First-principles data

formula; symmetry; case; experiment; functional; result
Ruddlesden–Popper Sr3Ti2O7; I4/mmm; -; -; r2SCAN, harmonic; "r2SCAN ratio of the top to the bottom of the first phonon gap (1 if gapless) 1.05; ZPVE (r²SCAN) 57.1 meV/atom; entropy of lattice vibrations at 298 K at the r2SCAN level 269 J/(mol K)"
pyrochlore Sm₂Zr₂O₇; -; -; -; r2SCAN, harmonic; "r2SCAN ratio of the top to the bottom of the first phonon gap (1 if gapless) 1.04; ZPVE (r²SCAN) 59.6 meV/atom; entropy of lattice vibrations at 298 K at the r2SCAN level 248 J/(mol K)"
Zn₃BeS₄; R3m; -; -; r2SCAN, harmonic; "r2SCAN ratio of the top to the bottom of the first phonon gap (1 if gapless) 1.13; ZPVE (r²SCAN) 46.8 meV/atom; entropy of lattice vibrations at 298 K at the r2SCAN level 206.4 J/(mol K)"
Ca₅Ni₂Sb; I4/mcm; -; -; r2SCAN, harmonic; "r2SCAN ratio of the top to the bottom of the first phonon gap (1 if gapless) 1; ZPVE (r²SCAN) 24.7 meV/atom; entropy of lattice vibrations at 298 K at the r2SCAN level 308.8 J/(mol K)"
Ba₆ZrO₈; Fm-3m; -; -; r2SCAN, harmonic; "r2SCAN ratio of the top to the bottom of the first phonon gap (1 if gapless) 1.15; ZPVE (r²SCAN) 39.2 meV/atom; entropy of lattice vibrations at 298 K at the r2SCAN level 470 J/(mol K)"
TiO₂; P-1; -; TiO2 (phase not stated): standard entropy 50.3 J/(mol K) (298 K); r2SCAN, harmonic; "r2SCAN ratio of the top to the bottom of the first phonon gap (1 if gapless) 1.06; ZPVE (r²SCAN) 72.9 meV/atom; entropy of lattice vibrations at 298 K at the r2SCAN level 51.0 J/(mol K)"
Ti₃Ni₂₀P₆; Fm-3m; -; -; r2SCAN, harmonic; "r2SCAN ratio of the top to the bottom of the first phonon gap (1 if gapless) 1.31; ZPVE (r²SCAN) 41.7 meV/atom; entropy of lattice vibrations at 298 K at the r2SCAN level 844 J/(mol K)"
NaAu₅; P6/mmm; -; -; r2SCAN, harmonic; "r2SCAN ratio of the top to the bottom of the first phonon gap (1 if gapless) 1; ZPVE (r²SCAN) 17.1 meV/atom; entropy of lattice vibrations at 298 K at the r2SCAN level 292.8 J/(mol K)"
olivine Mg₂SiO₄; -; -; standard entropy 95.2 J/(mol K) (forsterite, 298 K, calorimetry); r2SCAN, harmonic; "r2SCAN ratio of the top to the bottom of the first phonon gap (1 if gapless) 1.27; ZPVE (r²SCAN) 87.2 meV/atom; entropy of lattice vibrations at 298 K at the r2SCAN level 93.1 J/(mol K)"
Ti4CN3; Pm-3m; element: Ti; -; r2SCAN, harmonic; "r2SCAN ratio of the top to the bottom of the first phonon gap (1 if gapless) 1.31; ZPVE (r²SCAN) 76.1 meV/atom; entropy of lattice vibrations at 298 K at the r2SCAN level 114.4 J/(mol K); Ti phonon band center from r2SCAN 268 cm⁻¹; r²SCAN average force constant of titanium 219 N/m; one-dimensional root-mean-square displacement of titanium at 0 K from r2SCAN 0.038 angstrom"
Zn₄TeSe₃; R3m; -; -; r2SCAN, harmonic; "r2SCAN ratio of the top to the bottom of the first phonon gap (1 if gapless) 1; ZPVE (r²SCAN) 27.0 meV/atom; entropy of lattice vibrations at 298 K at the r2SCAN level 300.8 J/(mol K)"
defect chalcopyrite MnGa₂S₄; -; -; -; harmonic phonons (r2SCAN, with PBEsol+U's Born charges); "r2SCAN ratio of the top to the bottom of the first phonon gap (1 if gapless) 1.17; ZPVE (r²SCAN) 41.5 meV/atom; entropy of lattice vibrations at 298 K at the r2SCAN level 200.9 J/(mol K); harmonic heat capacity CV at 298 K (r2SCAN) 155.4 J/(mol K)"
BeGa2O4; I-42d; -; -; r2SCAN, harmonic; "r2SCAN ratio of the top to the bottom of the first phonon gap (1 if gapless) 1.16; ZPVE (r²SCAN) 84.6 meV/atom; entropy of lattice vibrations at 298 K at the r2SCAN level 103.6 J/(mol K)"
ZnGa₂S₄; Fd-3m; -; -; r2SCAN, harmonic; "r2SCAN ratio of the top to the bottom of the first phonon gap (1 if gapless) 1.02; ZPVE (r²SCAN) 40.0 meV/atom; entropy of lattice vibrations at 298 K at the r2SCAN level 198.1 J/(mol K)"
Ni₁₀Si₃O₁₆; R-3m; -; -; harmonic phonons (r2SCAN, with PBEsol+U's Born charges); "r2SCAN ratio of the top to the bottom of the first phonon gap (1 if gapless) 1.02; ZPVE (r²SCAN) 75.3 meV/atom; entropy of lattice vibrations at 298 K at the r2SCAN level 452 J/(mol K); harmonic heat capacity CV at 298 K (r2SCAN) 525 J/(mol K)"
TaZn₃; Pm-3m; -; -; r2SCAN, harmonic; "r2SCAN ratio of the top to the bottom of the first phonon gap (1 if gapless) 1; ZPVE (r²SCAN) 29.1 meV/atom; entropy of lattice vibrations at 298 K at the r2SCAN level 135.2 J/(mol K)"
PbTiO₃; R-3; -; PbTiO3 (macedonite, P4mm): standard entropy 111.9 J/(mol K) (298.15 K); r2SCAN+rVV10, harmonic; "r2SCAN ratio of the top to the bottom of the first phonon gap (1 if gapless) 1; ZPVE (r²SCAN) 60.4 meV/atom; entropy of lattice vibrations at 298 K at the r2SCAN level 116.5 J/(mol K)"
CuNi₃O₄; I4/mcm; -; -; r2SCAN, harmonic; "r2SCAN ratio of the top to the bottom of the first phonon gap (1 if gapless) 1.02; ZPVE (r²SCAN) 57.1 meV/atom; entropy of lattice vibrations at 298 K at the r2SCAN level 159.2 J/(mol K); CV per unit volume at 298 K (r²SCAN, harmonic) 3.73 MJ/(m³·K)"
BiScSe₃; Pnma; -; -; r2SCAN+rVV10, harmonic; "r2SCAN ratio of the top to the bottom of the first phonon gap (1 if gapless) 1; ZPVE (r²SCAN) 25.5 meV/atom; entropy of lattice vibrations at 298 K at the r2SCAN level 198.0 J/(mol K)"
Mn₂Ga₃; P4/m; -; -; r2SCAN, harmonic; "r2SCAN ratio of the top to the bottom of the first phonon gap (1 if gapless) 1; ZPVE (r²SCAN) 29.5 meV/atom; entropy of lattice vibrations at 298 K at the r2SCAN level 168.0 J/(mol K)"
Sc₆Ti₂N₇; Fm-3m; element: Ti; -; r2SCAN, harmonic; "r2SCAN ratio of the top to the bottom of the first phonon gap (1 if gapless) 1; ZPVE (r²SCAN) 68.3 meV/atom; entropy of lattice vibrations at 298 K at the r2SCAN level 240 J/(mol K); Ti phonon band center from r2SCAN 211 cm⁻¹; r²SCAN average force constant of titanium 141 N/m; one-dimensional root-mean-square displacement of titanium at 0 K from r2SCAN 0.0428 angstrom"
CaScO(BO3); Pnma; -; -; r2SCAN, harmonic; "r2SCAN ratio of the top to the bottom of the first phonon gap (1 if gapless) 1.02; ZPVE (r²SCAN) 87.2 meV/atom; entropy of lattice vibrations at 298 K at the r2SCAN level 112.0 J/(mol K)"
Ba2NbO4; P4/mmm; -; -; r2SCAN, harmonic; "r2SCAN ratio of the top to the bottom of the first phonon gap (1 if gapless) 1.02; ZPVE (r²SCAN) 49.7 meV/atom; entropy of lattice vibrations at 298 K at the r2SCAN level 182.0 J/(mol K)"
Mn₂Ir; Cmmm; -; -; r2SCAN, harmonic; "r2SCAN ratio of the top to the bottom of the first phonon gap (1 if gapless) 1; ZPVE (r²SCAN) 33.8 meV/atom; entropy of lattice vibrations at 298 K at the r2SCAN level 92.1 J/(mol K)"